Computed values

According to r2SCAN+rVV10, Tl2BaTcI8 (No. 2) has a unit cell volume of 486.4 Å³ and a number of atoms in the cell of 12.